rev-vdW-DF2 run on InGaB₂N₄ (space group P3m1) finished: volume of the conventional unit cell = 81.63 Å³, number of formula units Z = 1
r2SCAN+U run on SrCuF4 (space group I4/mcm) finished: volume of the conventional unit cell (24 atoms) = 339.1 Å³
r2SCAN run on Al₂InSbAs₂ (space group Imm2) finished: volume of the conventional unit cell (Z = 2) = 320.0 Å³
r2SCAN run on CdHgTi₄N₂ (space group P-6m2) finished: volume of the conventional unit cell = 113.8 Å³, number of formula units Z = 1
r2SCAN run on BaLaFe2O5 (space group P4/mmm) finished: volume of the conventional unit cell (18 atoms) = 244.4 Å³
SCAN+rVV10 run on La₄Se₃ (space group R-3m) finished: volume of the conventional unit cell (hexagonal axes) = 652.6 Å³, number of formula units Z = 3
PBEsol run on TaSiGe₂ (space group R3m) finished: volume of the conventional unit cell (hexagonal axes, Z = 3) = 270.7 Å³
r2SCAN run on Mn₃As (space group Cmcm) finished: volume of the conventional unit cell (Z = 4) = 244.5 Å³, volume per atom = 15.28 Å³
r2SCAN run on V₂Ti₂C₃ (space group R-3m) finished: volume of the conventional unit cell (hexagonal axes) = 219.9 Å³, number of formula units Z = 3
PBEsol run on cesium (space group Im-3m) finished: volume of the conventional unit cell (2 atoms) = 217.3 Å³
r2SCAN+D3(BJ) run on chalcopyrite magnesium silicon arsenide (space group I-42d) finished: volume of the conventional unit cell = 368.0 Å³, number of formula units Z = 4, volume per atom = 23.00 Å³
MACE-MPA-0 (machine-learned potential) run on half-Heusler RhUSb finished: volume of the conventional unit cell (Z = 4) = 275.1 Å³
r2SCAN+rVV10 run on Al₂InSb₃ (space group Imm2) finished: volume of the conventional unit cell (Z = 2) = 370.1 Å³
r2SCAN run on ZnHgBe₂Se₄ (space group Cm) finished: volume of the conventional unit cell = 342.3 Å³, number of formula units Z = 2
LDA run on YGe₂ (space group C2/m) finished: volume of the conventional unit cell = 249.4 Å³, number of formula units Z = 4, volume per atom = 20.79 Å³
MS-PBEl run on Hf6Ta2Si2GeC (space group C2) finished: volume of the conventional unit cell = 405.9 Å³, number of atoms in the cell = 24, volume per atom = 16.91 Å³
r2SCAN run on lithium aluminum chloride (space group I-4) finished: volume of the conventional unit cell = 321.5 Å³, number of atoms in the cell = 12, volume per atom = 26.79 Å³
SevenNet-0 (machine-learned potential) run on paraelectric lithium tantalate finished: volume of the conventional unit cell (hexagonal axes, Z = 6) = 328.7 Å³, volume per atom = 10.96 Å³
r2SCAN run on FePd2Rh (space group I-4m2) (remark: doubtful) finished: volume of the conventional unit cell (8 atoms) = 113.1 Å³
PET-OMat-S (machine-learned potential) run on GaAuZr (space group P6₃/mmc) finished: volume of the conventional unit cell (Z = 2) = 110.0 Å³
SCAN run on marcasite-type chromium diantimonide finished: volume of the conventional unit cell (6 atoms) = 137.6 Å³, volume per atom = 22.94 Å³
r2SCAN run on Os₂Ca₂Si₂B (space group I4/mmm) finished: volume of the conventional unit cell = 252.0 Å³, number of formula units Z = 2
r2SCAN run on Ti₂ThSi₂C (space group Pmmn) finished: volume of the conventional unit cell = 210.2 Å³, number of atoms in the cell = 12
r2SCAN run on Ba2GeO4 (space group Pnma) finished: volume of the conventional unit cell (Z = 4) = 474.6 Å³